{"formula": "TlCuSb2Te4", "sg": "Cmc2_1", "case": "temperature: 300, doping: 20", "xc": "scattering in proportion to the density of states in r2SCAN with spin-orbit coupling", "thermopower at room temperature for electron doping of 10²⁰ cm⁻³ in the DOS scattering model [μV K⁻¹]": -30, "S (p = 10²⁰ cm⁻³, T = 300 K, τ⁻¹ ∝ DOS) [μV K⁻¹]": 72}